TaCl5 (C2/m) was studied in DFT-LDA, where its unit cell volume (72 atoms) equals 1725 Å³.
MoNiRu (Cmcm) was studied in r2SCAN meta-GGA, where its unit-cell volume equals 157.4 Å³ and its number of formula units Z equals 4.
Within r2SCAN meta-GGA, tetragonal BaPd2P2 (P4/mmm, no. 123) is found to have a unit-cell volume of 104.8 Å³ and a number of atoms in the cell of 5.
Cs3IrF6 (P-1) was studied in r2SCAN meta-GGA, where its unit cell volume (Z = 2) equals 419.4 Å³.
Within TPSS, orthorhombic Na4Au2PBi (Amm2, no. 38) is found to have a cell volume (Z = 2) of 395.2 Å³ and a volume per atom of 24.70 Å³.
tetragonal Ru4Pt2NiAl7 (P4mm, no. 99) was studied in DFT (PBEsol), where its conventional cell volume (14 atoms) equals 185.6 Å³.
hexagonal Hf2CSb (P6_3/mmc, no. 194) was studied in r2SCAN meta-GGA, where its cell volume V (Z = 2) equals 138.6 Å³.
rhombohedral In5As3Sb2 (R3m, no. 160) was studied in DFT (PBEsol), where its unit cell volume (hexagonal axes) equals 921.9 Å³, its number of formula units Z equals 3 and its volume per atom equals 30.73 Å³.
rhombohedral In3GaPAs3 (R3m, no. 160) was studied in PET-OMat-S (machine-learned potential), where its conventional cell volume (hexagonal axes) equals 658.5 Å³ and its number of formula units Z equals 3.
B1 LaP was studied in PET-OMAD-S (machine-learned potential), where its volume of the unit cell equals 215.5 Å³ and its number of atoms in the cell equals 8.
Within r2SCAN meta-GGA, tetragonal Tl2BaGeTe4 (P-42_1c, no. 114) is found to have a cell volume V of 573.3 Å³ and a number of atoms in the cell of 16.
Within PBE0, Li3Al2 (R-3m) is found to have a unit cell volume (hexagonal axes, Z = 3) of 240.8 Å³.
cubic Li3As (Fm-3m, no. 225) was studied in PW91, where its unit cell volume (16 atoms) equals 234.3 Å³.
Sr2Ni2Si (R-3m) was studied in r2SCAN+rVV10, where its unit-cell volume (hexagonal axes, Z = 3) equals 375.8 Å³.
tetragonal ordered ZnS0.75Se0.25 (P-4m2, no. 115) was studied in r2SCAN meta-GGA, where its conventional cell volume equals 161.3 Å³ and its number of atoms in the cell equals 8.
PdSnSb (F-43m) was studied in r2SCAN meta-GGA, where its volume of the unit cell equals 281.0 Å³ and its number of formula units Z equals 4.
Y3Co2 (P-3m1) was studied in DFT (PBEsol), where its unit-cell volume (5 atoms) equals 105.1 Å³.
tetragonal NbNi2Si2 (I4/mmm, no. 139) was studied in r2SCAN meta-GGA, where its unit cell volume equals 127.6 Å³ and its number of formula units Z equals 2.
Within r2SCAN meta-GGA, BaB4N5H (Pnma) is found to have a volume of the unit cell (Z = 4) of 570.7 Å³.
orthorhombic ZnPbPSb (Pmm2, no. 25) was studied in DFT (PBEsol), where its unit cell volume equals 111.1 Å³ and its number of formula units Z equals 1.
Within DFT (PBEsol), orthorhombic Ni9Fe2Sn (Immm, no. 71) is found to have a volume of the unit cell of 268.9 Å³ and a number of formula units Z of 2.
hexagonal Ba2SrC6F5 (P-6m2, no. 187) was studied in r2SCAN meta-GGA, where its volume of the unit cell (14 atoms) equals 185.1 Å³.
Within MACE-MPA-0+D3(BJ) (machine-learned potential), trigonal ordered InSe0.625S0.375 (P3m1, no. 156) is found to have a volume of the conventional unit cell (16 atoms) of 464.9 Å³.
tetragonal Cu2SiO4 (I4_1/amd, no. 141) was studied in SevenNet-l3i5 (machine-learned potential), where its unit cell volume (28 atoms) equals 310.5 Å³.